With BEEF-vdW, we obtain for zincblende BeS in #216 a lattice constant a of 4.885 angstrom. Experiment gives it a = 4.862 Å (zinc blende). Calculations on ordered Sc0.5Al0.5N in #12 with r2SCAN yield a lowest Γ-point phonon frequency excluding acoustic modes (imaginary reported as negative) of 183.2 cm^-1. Calculations on Hf3Cu4Ge2 in #189 with PBEsol with spin–orbit coupling yield an energy of the highest-frequency phonon mode of 33 meV. With HSE06, we obtain for C14H15NO3S in #4 a theoretical bandgap energy of 3.95 eV. With r2SCAN with spin–orbit coupling, we obtain for CrIr5P in #123 a magnetocrystalline anisotropy constant of 4.86 MJ/m³, a magnetocrystalline anisotropy energy of 3.0 meV per magnetic atom and a spin magnetisation of 0.15 T. Calculations on In3Al4Sb7 in R3m with PBEsol yield an average electron effective mass of 0.04 m₀. With r2SCAN+U, we obtain for LiMnTiO4 in #15 a bulk modulus K of 123 GPa. With PBEsol, we obtain for S_As (site 4 of 7) in Ga4Al3As7 in #44 (on 1 of 14 sublattice sites) a substitution energy E_sub of 0.34 eV. Calculations on free carriers (electrons) in Sr(HSeO3)2 in #2 with HSE06 with spin–orbit coupling yield a maximum S²σ/τ at 300 K of 11 ×10¹⁰ W/(m K² s), a maximum S²σ/τ at 600 K of 15 ×10¹⁰ W/(m K² s) and a maximum S²σ/τ at 900 K of 17 ×10¹⁰ W/(m K² s). With r2SCAN, we obtain for Co2Rh5Pt5 in C2/m an absolute value of the spin moment μ_S at the Co site (SOC included) of 2.29 μ_B, an absolute value of the spin moment μ_S at the Rh site (SOC included) of 0.62 μ_B, an absolute value of the spin moment μ_S at the Pt site (SOC included) of 0.26 μ_B and a total m_s (with SOC) of 8.60 μB per formula unit. With HSE06+D3, we obtain for Au2(SeO3)2(SeO4) in #36 an E_f of -0.38 eV per atom. Calculations on Sr2P7I in #198 with r2SCAN+rVV10 yield a single-crystal elastic constant C11 of 41.1 GPa, a single-crystal elastic constant C12 of 30.7 GPa and a single-crystal elastic constant C44 of 21.1 GPa.